[r2SCAN+rVV10] sodium cerium copper telluride Na2CeCu2Te4 (C2/m): modulus of rigidity (G) = 10.2 GPa, E-modulus = 27.5 GPa, Poisson's coefficient ν = 0.35, crystallographic density D_x = 5.57 g/cc, bulk modulus −V(∂P/∂V) = 27.8 GPa, A_U = 1.9